Simulation summary

Task: estimate the MACE-MPA-0+D3(BJ) (machine-learned potential) result for ordered AlSe₀.₇₅S₀.₂₅ (P3m1, trigonal).
Answer: unit cell volume (8 atoms) 191.8 Å³

Task: estimate the PET-OMat-S (machine-learned potential) result for Ti₂ZnGa (P4/mmm, tetragonal).
Answer: cell volume V (4 atoms) 62.51 Å³ and volume per atom 15.63 Å³

Task: estimate the PET-MAD-S 1.6 (machine-learned potential) result for SbAlPAs (P-4m2, tetragonal).
Answer: cell volume (Z = 2) 208.8 Å³

Task: estimate the r2SCAN meta-GGA result for NaTlCdF₆ (Imm2, orthorhombic).
Answer: unit cell volume 234.0 Å³, number of formula units Z 2 and volume per atom 13.00 Å³

Q: What does WC give for rhombohedral LaGaO₃ (R-3c, rhombohedral)?
A: The volume of the conventional unit cell (hexagonal axes) is 355.6 Å³ and the number of formula units Z is 6.

Task: estimate the r2SCAN meta-GGA result for Au₄Zn₃Al₅ (P-43m, cubic).
Answer: volume of the conventional unit cell 217.2 Å³ and number of formula units Z 1

Task: estimate the r2SCAN meta-GGA result for NaTeF₅ (Cm, monoclinic).
Answer: unit cell volume (Z = 2) 214.2 Å³ and volume per atom 15.30 Å³

Q: What does EAM (force field) give for CoNiCu (P4mm)?
A: The volume of the unit cell is 67.54 Å³ and the number of formula units Z is 2.

Task: estimate the SevenNet-l3i5 (machine-learned potential) result for Ca2ZrHfO6 (I4/m).
Answer: unit cell volume 268.1 Å³, number of formula units Z 2 and volume per atom 13.40 Å³

Q: What does SevenNet-l3i5 (machine-learned potential) give for ordered SnSe₀.₅Te₀.₅ (R-3m, rhombohedral)?
A: The unit cell volume (hexagonal axes, 24 atoms) is 724.5 Å³.

Task: estimate the r2SCAN meta-GGA result for Ba₂HfNbTe₆ (P-1, triclinic).
Answer: unit cell volume (Z = 4) 1397 Å³

Q: What does SCAN give for HgF2 (Fm-3m)?
A: The unit cell volume is 170.7 Å³ and the number of atoms in the cell is 12.

Task: estimate the PET-OMAD-S (machine-learned potential) result for K4PdPtS4 (Cm).
Answer: unit cell volume (20 atoms) 486.9 Å³ and volume per atom 24.35 Å³

Q: What does r2SCAN meta-GGA give for Sn₆S₅Se (P-3m1, trigonal)?
A: The volume of the unit cell (Z = 1) is 298.8 Å³.

Task: estimate the r2SCAN+rVV10 result for TaPd₂Se₄ (P2₁/m, monoclinic).
Answer: conventional cell volume (Z = 2) 274.5 Å³ and volume per atom 19.61 Å³

Task: estimate the DFT (PBEsol) result for ordered Hf₀.₇₅Zr₀.₂₅S₂ (Amm2, orthorhombic).
Answer: unit cell volume (24 atoms) 475.8 Å³

Q: What does r2SCAN+rVV10 give for TlAsO₃ (Pbcm, orthorhombic)?
A: The cell volume V is 316.4 Å³, the number of atoms in the cell is 20 and the volume per atom is 15.82 Å³.

Task: estimate the r2SCAN-L result for chalcopyrite AgGaTe₂.
Answer: conventional cell volume 498.1 Å³ and number of formula units Z 4

Q: What does r2SCAN+rVV10 give for K₂ThBr₂Cl₄ (I4/mmm, tetragonal)?
A: The volume of the unit cell (Z = 2) is 585.0 Å³.

Q: What does r2SCAN meta-GGA give for Sr₃Ca₁₂Y (P4/mmm, tetragonal)?
A: The conventional cell volume is 715.2 Å³, the number of atoms in the cell is 16 and the volume per atom is 44.70 Å³.

Q: What does DFT-LDA give for Si₂GeAl (Cm, monoclinic)?
A: The unit cell volume (8 atoms) is 132.1 Å³.

Task: estimate the r2SCAN+rVV10 result for C₁₂H₂₅NO₁₃ (P1, triclinic).
Answer: volume of the unit cell (Z = 1) 390.7 Å³

Task: estimate the r2SCAN meta-GGA result for MgZnCd2Te4 (Cm).
Answer: unit cell volume (16 atoms) 529.8 Å³ and volume per atom 33.11 Å³

Task: estimate the r2SCAN meta-GGA result for CoB (Pnma).
Answer: cell volume 60.64 Å³ and number of atoms in the cell 8